{"formula": "Sc8Ni2Pt", "sg": "C2/m, no. 12", "xc": "DFT-r2SCAN", "states at the Fermi level [per eV per atom]": 0.67}
{"formula": "Ca2Fe2O5", "sg": "Fmmm", "xc": "r2SCAN+U", "electrons per atom (filled shells, Fe 3d)": 5.7, "band centre from the valence band top (filled shells, Fe 3d) [eV]": -5.78, "electrons per atom (filled shells, O 2p)": 5.3, "band centre from the valence band top (filled shells, O 2p) [eV]": -2.89}